Simulation summary

Within r²SCAN+rVV10, EuCa<sub>2</sub>SbBr<sub>3</sub> (space group P4/mmm, tetragonal) is found to have a sizes of spin moments (with spin-orbit coupling, Eu) of 6.85 μB.